First-principles data

thortveitite-type Ca2As2O7 (C2/m) was studied in r2SCAN shifted to the HSE06 gap, where its refractive index at 589 nm at 18° to the c axis equals 1.69, its RI at 589 nm (vibration direction 30° from a) equals 1.70 and its refractive index at 589 nm for light polarized along b equals 1.71.
the GaAs(110)–WC interface was studied in r2SCAN meta-GGA, where its interfacial energy σ equals 2.65 J/m2.